DFT results

Crystal  Symmetry  System  Method  Remark  Result
Ca3Hf2Ge (calcium hafnium germanide)  P4/nmm, no. 129  -  r²SCAN  -  calculated density 5.05 g/cc; ΔE vs. competing phases 271 meV atom⁻¹; cohesive energy 3.90 eV/atom
intermetallic BaPtGa  P4/nmm, no. 129  -  TM  -  N(E) within ~0.2 eV of EF 0.727 states/eV per atom
skutterudite Co2Ge3S3  -  missing S atom, Wyckoff site 18f, x = 0.05, y = 0.45, z = 0.1  r2SCAN with HSE06 band edges  further charges may be stable  ε(0/-) − Ev 0.87 eV; Ec − ε(0/-) 0.32 eV; ε(-/2-) − Ev 1.03 eV; Ec − ε(-/2-) 0.16 eV
keatite (SiO2)  P43212  holes  HSE06 + spin-orbit coupling  The holes are so heavy that they may hop rather than move in bands, which the calculation assumes  largest ratio of power factor to scattering time at 300 K 9.7 ×10¹⁰ W/(m K² s); largest ratio of power factor to scattering time at 600 K 9.6 ×10¹⁰ W/(m K² s); largest ratio of power factor to scattering time at 900 K 10 ×10¹⁰ W/(m K² s)